[rVV10] Cr₂TiS₆ [C2/m, #12]: density of electronic states g(E) within roughly 0.2 eV on either side of the Fermi level = 0.473 states/eV per atom, spin polarization around the Fermi energy = 67.17 %, largest single-site spin moment (m_max) = 2.267 Bohr magnetons
[DFT (LDA)] NbTiSrBaO₆ [F4̄3m, #216]: density of electronic states g(E) within roughly 0.2 eV on either side of the Fermi level = 0.208 states/eV per atom
[DFT (r2SCAN)] ZrHfCa₂SbP₃ [Pm, #6], pressure: 4 GPa: density of electronic states g(E) within roughly 0.2 eV on either side of the Fermi level = 0.147 states/eV per atom
[LDA+SOC] Mo₅Ti₃ [P4/mmm, #123]: density of electronic states g(E) within roughly 0.2 eV on either side of the Fermi level = 0.968 states/eV per atom
[DFT (r2SCAN)] AgBi3Se6 [P-1]: density of electronic states g(E) within roughly 0.2 eV on either side of the Fermi level = 0.277 states/eV per atom
[r²SCAN+D3(BJ)] Ta₂PtTe₆ [P1̄, #2]: density of electronic states g(E) within roughly 0.2 eV on either side of the Fermi level = 0.453 states/eV per atom
[DFT-PBEsol] AlYSi₂ [P3̄m1, #164] (remark: doubtful): density of electronic states g(E) within roughly 0.2 eV on either side of the Fermi level = 0.279 states/eV per atom
[r²SCAN+SOC] BaZnGe [P63/mmc]: density of electronic states g(E) within roughly 0.2 eV on either side of the Fermi level = 0.193 states/eV per atom